MgNi2Sn4 [R-3m] | r2SCAN | elastic constant (C11): 141 GPa | elastic constant (C12): 55.4 GPa | elastic constant (C13): 49.3 GPa | elastic constant (C33): 108 GPa | elastic constant (C44): 46.4 GPa | elastic constant (C14): -7.0 GPa
Ti4GaN2 [Cmcm] | r2SCAN | elastic constant (C11): 338 GPa | elastic constant (C12): 131 GPa | elastic constant (C13): 123 GPa | elastic constant (C22): 307 GPa | elastic constant (C23): 136 GPa | elastic constant (C33): 328 GPa
Ba3Ga2Si4 [C2/m] | r2SCAN | elastic constant (C11): 106 GPa | elastic constant (C12): 28.7 GPa | elastic constant (C13): 25.0 GPa | elastic constant (C22): 107 GPa | elastic constant (C23): 29.5 GPa | elastic constant (C33): 115 GPa
LiSr2(CN2)Br3 [Fd-3m] | r2SCAN | elastic constant (C11): 70.7 GPa | elastic constant (C12): 25.7 GPa | elastic constant (C44): 12.4 GPa
Cs2HAsO4·2H2O [P21/c] | r2SCAN | elastic constant (C46): -2.0 GPa
CuAu3Al [Cmcm] | r2SCAN | elastic constant (C44): 53.5 GPa | elastic constant (C55): 19.1 GPa | elastic constant (C66): 49.7 GPa
Zr2NbGe6 [C222] | r2SCAN | elastic constant (C44): 84.8 GPa | elastic constant (C55): 91.3 GPa | elastic constant (C66): 106 GPa
Cu2CrSe4 [I-42m] | r2SCAN+rVV10 and r2SCAN | elastic constant (C11): 93.8 GPa | elastic constant (C12): 19.2 GPa | elastic constant (C13): 14.7 GPa | elastic constant (C33): 34.0 GPa | elastic constant (C44): 12.7 GPa | elastic constant (C66): 21.8 GPa
K2SrV4O12 [P4/nbm] | r2SCAN | elastic constant (C11): 79.0 GPa | elastic constant (C12): 30.1 GPa | elastic constant (C13): 27.7 GPa | elastic constant (C33): 64.3 GPa | elastic constant (C44): 25.9 GPa | elastic constant (C66): 24.9 GPa
Ag4Zn5 [I4/mmm] | r2SCAN | elastic constant (C11): 168 GPa | elastic constant (C12): 55.1 GPa | elastic constant (C13): 92.4 GPa | elastic constant (C33): 125 GPa | elastic constant (C44): 49.0 GPa | elastic constant (C66): 4.2 GPa
V2PtC [R-3m] | r2SCAN | elastic constant (C11): 446 GPa | elastic constant (C12): 157 GPa | elastic constant (C13): 153 GPa | elastic constant (C33): 496 GPa | elastic constant (C44): 108 GPa | elastic constant (C14): 34.6 GPa
FeNi2Rh5 [I4/mmm] | r2SCAN | elastic constant (C11): 341 GPa | elastic constant (C12): 197 GPa | elastic constant (C13): 184 GPa | elastic constant (C33): 324 GPa | elastic constant (C44): 152 GPa | elastic constant (C66): 152 GPa
CaLaAu4 [Imm2] | r2SCAN | elastic constant (C11): 123 GPa | elastic constant (C12): 45.3 GPa | elastic constant (C13): 116 GPa | elastic constant (C22): 89.6 GPa | elastic constant (C23): 50.3 GPa | elastic constant (C33): 123 GPa
Na3Al(HPO4)(PO4)(OH) [C2/m] | r2SCAN | elastic constant (C44): 35.8 GPa | elastic constant (C55): 42.5 GPa | elastic constant (C66): 30.9 GPa | elastic constant (C15): 6.6 GPa | elastic constant (C25): 3.1 GPa | elastic constant (C35): 1.6 GPa
Y10In3Bi3 [P-62m] | r2SCAN | elastic constant (C11): 130 GPa | elastic constant (C12): 43.8 GPa | elastic constant (C13): 27.1 GPa | elastic constant (C33): 101 GPa | elastic constant (C44): 39.5 GPa
Zr2Ru6B [Fm-3m] | r2SCAN | elastic constant (C11): 357 GPa | elastic constant (C12): 197 GPa | elastic constant (C44): 127 GPa
CZTS [Pmn21] | r2SCAN | elastic constant (C11): 123 GPa | elastic constant (C12): 57.6 GPa | elastic constant (C13): 44.6 GPa | elastic constant (C22): 119 GPa | elastic constant (C23): 45.9 GPa | elastic constant (C33): 151 GPa
YIrIn2 [Cmcm] | r2SCAN | elastic constant (C44): 47.8 GPa | elastic constant (C55): 75.7 GPa | elastic constant (C66): 28.4 GPa
C12H12BN8O4PbRe [P-1] | r2SCAN+rVV10 | elastic constant (C44): 6.9 GPa | elastic constant (C55): 10.2 GPa | elastic constant (C66): 7.4 GPa | elastic constant (C14): -4.1 GPa | elastic constant (C15): 3.9 GPa | elastic constant (C16): -2.7 GPa
Sc2CoSi3 [Cm] | r2SCAN | elastic constant (C44): 86.2 GPa | elastic constant (C55): 54.0 GPa | elastic constant (C66): 79.8 GPa | elastic constant (C15): -10.0 GPa | elastic constant (C25): 7.5 GPa | elastic constant (C35): 0.8 GPa
AgCrZrS4 [Imma] | r2SCAN | elastic constant (C11): 114 GPa | elastic constant (C12): 52.1 GPa | elastic constant (C13): 63.7 GPa | elastic constant (C22): 143 GPa | elastic constant (C23): 68.1 GPa | elastic constant (C33): 96.2 GPa
Hf4RuRh3 [I4/mmm] | r2SCAN | elastic constant (C11): 262 GPa | elastic constant (C12): 144 GPa | elastic constant (C13): 168 GPa | elastic constant (C33): 240 GPa | elastic constant (C44): 63.1 GPa | elastic constant (C66): 42.0 GPa
Sc2Al3Ge2 [C2/m] | r2SCAN | elastic constant (C46): -0.1 GPa
C13H13AgN2O2S [P-1] | r2SCAN+rVV10 | elastic constant (C45): -0.2 GPa | elastic constant (C46): -0.9 GPa | elastic constant (C56): 3.8 GPa
C20H22N2O10 [P-1] | r2SCAN+rVV10 | elastic constant (C45): -0.3 GPa | elastic constant (C46): -0.9 GPa | elastic constant (C56): 0.4 GPa
BaAl2(CO3)2(OH)4·3H2O [P-1] | r2SCAN+rVV10 | elastic constant (C44): 21.8 GPa | elastic constant (C55): 40.2 GPa | elastic constant (C66): 14.6 GPa | elastic constant (C14): -3.1 GPa | elastic constant (C15): -4.7 GPa | elastic constant (C16): -5.4 GPa
MgPt5Si [P4/mmm] | r2SCAN | elastic constant (C11): 305 GPa | elastic constant (C12): 192 GPa | elastic constant (C13): 153 GPa | elastic constant (C33): 301 GPa | elastic constant (C44): 84.4 GPa | elastic constant (C66): 134 GPa
MnAl2Si [P63/mmc] | r2SCAN | elastic constant (C11): 257 GPa | elastic constant (C12): 119 GPa | elastic constant (C13): 45.7 GPa | elastic constant (C33): 259 GPa | elastic constant (C44): 88.4 GPa
CaO [Pm-3m] | r2SCAN (remark: elastically unstable) | elastic constant (C11): 392 GPa | elastic constant (C12): -12.8 GPa | elastic constant (C44): -5.3 GPa
SrAu4Zn6 [P-6m2] | r2SCAN | elastic constant (C11): 115 GPa | elastic constant (C12): 88.9 GPa | elastic constant (C13): 79.6 GPa | elastic constant (C33): 129 GPa | elastic constant (C44): 23.1 GPa
Mn5Cr3O16 [Cm] | r2SCAN+U | elastic constant (C46): -0.1 GPa
Na5Cr3F14 [P21/c] | r2SCAN+U | elastic constant (C11): 94.4 GPa | elastic constant (C12): 11.9 GPa | elastic constant (C13): 32.5 GPa | elastic constant (C22): 102 GPa | elastic constant (C23): 34.5 GPa | elastic constant (C33): 74.4 GPa